{"compound": "BaAlSi", "space_group": "P-6m2, hexagonal", "method": "PET-MAD-S 1.6 (machine-learned potential)", "conventional cell volume (3 atoms) [Å³]": 83.05}
{"compound": "CsBiF4", "space_group": "C2, monoclinic", "method": "DFT (r2SCAN)", "conventional cell volume [Å³]": 244.5, "number of formula units Z": 2}
{"compound": "full-Heusler MnCo2Si", "method": "DFT (r2SCAN)", "conventional cell volume (Z = 4) [Å³]": 175.7}
{"compound": "AlB2-type VB2", "space_group": "P6/mmm", "method": "DFT (LDA)", "conventional cell volume (Z = 1) [Å³]": 22.61, "volume per atom [Å³]": 7.537}
{"compound": "Heusler Ru2HfSn", "method": "rVV10", "conventional cell volume (Z = 4) [Å³]": 273.4}
{"compound": "CdZn2SSe2", "space_group": "Imm2", "method": "PET-OMat-S+D3(BJ) (machine-learned potential)", "conventional cell volume [Å³]": 281.1, "number of formula units Z": 2, "volume per atom [Å³]": 23.43}
{"compound": "B3Al2P4As", "space_group": "R3m", "method": "DFT (r2SCAN)", "conventional cell volume (hexagonal axes, 30 atoms) [Å³]": 461.9}
{"compound": "Ta2Co3Ni3Al4", "space_group": "I4/mmm, tetragonal", "method": "DFT-PBEsol", "conventional cell volume [Å³]": 293.2, "number of atoms in the cell": 24}
{"compound": "AuSnAs", "space_group": "R3m, rhombohedral", "method": "DFT (r2SCAN)", "conventional cell volume (hexagonal axes, Z = 3) [Å³]": 264.5}
{"compound": "HfVZnGa", "space_group": "F222, orthorhombic", "method": "hybrid DFT (HSE06)", "conventional cell volume (16 atoms) [Å³]": 254.8}
{"compound": "Cu6V2S4Te3Se", "space_group": "Cm, monoclinic", "method": "DFT-PBEsol", "conventional cell volume [Å³]": 675.5, "number of atoms in the cell": 32}
{"compound": "SiGe", "space_group": "Cm", "method": "DFT-PBE", "conventional cell volume [Å³]": 530.3, "number of formula units Z": 12}
{"compound": "InGaAlN3", "space_group": "Cm, monoclinic", "method": "SevenNet-0 (machine-learned potential)", "conventional cell volume [Å³]": 151.4, "number of atoms in the cell": 12}
{"compound": "Fe", "space_group": "Fm-3m", "method": "MEAM (force field)", "conventional cell volume (4 atoms) [Å³]": 45.40}
{"compound": "MoCu", "space_group": "Pnma, orthorhombic", "method": "vdW-DF3-opt1", "conventional cell volume [Å³]": 215.5, "number of atoms in the cell": 16}
{"compound": "inverse perovskite Sc3InN", "method": "DFT (r2SCAN)", "conventional cell volume (5 atoms) [Å³]": 88.40}
{"compound": "La2Ta2O7Br2", "space_group": "C2/m, monoclinic", "method": "hybrid DFT (HSE06)", "conventional cell volume [Å³]": 404.0, "number of formula units Z": 2}
{"compound": "MgZn4Se4Te", "space_group": "Imm2, orthorhombic", "method": "SevenNet-0 (machine-learned potential)", "conventional cell volume [Å³]": 508.5, "number of formula units Z": 2, "volume per atom [Å³]": 25.43}
{"compound": "KMgAlF6", "space_group": "Imma", "method": "r²SCAN+rVV10", "conventional cell volume [Å³]": 481.7, "number of formula units Z": 4}
{"compound": "ZrCuSiAs", "space_group": "P4/nmm, tetragonal", "method": "DFT-PBEsol", "conventional cell volume (Z = 2) [Å³]": 126.0, "volume per atom [Å³]": 15.75}
{"compound": "KCNSe", "space_group": "Pbcm, orthorhombic", "method": "DFT-PBEsol", "conventional cell volume (Z = 4) [Å³]": 353.4}
{"compound": "CsPuMo2O8", "space_group": "P-3m1, trigonal", "method": "DFT (r2SCAN)", "conventional cell volume (12 atoms) [Å³]": 263.2}
{"compound": "Sr3Sn2As4", "space_group": "P21/c", "method": "r²SCAN+rVV10", "conventional cell volume [Å³]": 1061, "number of formula units Z": 4, "volume per atom [Å³]": 29.48}
{"compound": "Mn2PtZn", "space_group": "P4/mmm, tetragonal", "method": "DFT-PBE", "conventional cell volume [Å³]": 58.00, "number of atoms in the cell": 4}
{"compound": "Ga3Al2AsSb4", "space_group": "R3m", "method": "PET-MAD-S 1.6 (machine-learned potential)", "conventional cell volume (hexagonal axes, 30 atoms) [Å³]": 839.0, "volume per atom [Å³]": 27.97}
{"compound": "AgAuP3", "space_group": "C2/m, monoclinic", "method": "DFT (r2SCAN)", "conventional cell volume [Å³]": 390.6, "number of formula units Z": 4, "volume per atom [Å³]": 19.53}
{"compound": "Cu3AsSe4", "space_group": "I-42m", "method": "PET-OMAD-S (machine-learned potential)", "conventional cell volume (16 atoms) [Å³]": 334.6, "volume per atom [Å³]": 20.91}
{"compound": "Au2HgP2", "space_group": "Cmcm, orthorhombic", "method": "DFT (r2SCAN)", "conventional cell volume (Z = 4) [Å³]": 420.4}
{"compound": "Bi4S5Te", "space_group": "C2/m, monoclinic", "method": "DFT (r2SCAN)", "conventional cell volume (20 atoms) [Å³]": 631.7, "volume per atom [Å³]": 31.59}
{"compound": "Y2SbO5", "space_group": "P21, monoclinic", "method": "r²SCAN+rVV10", "conventional cell volume [Å³]": 868.5, "number of formula units Z": 8}
{"compound": "Na7LiO4", "space_group": "Imm2, orthorhombic", "method": "DFT-PBEsol", "conventional cell volume [Å³]": 371.0, "number of atoms in the cell": 24}
{"compound": "hexagonal Na3Sb", "space_group": "P63/mmc", "method": "CHGNet 0.3.0 (machine-learned potential)", "conventional cell volume [Å³]": 242.9, "number of formula units Z": 2}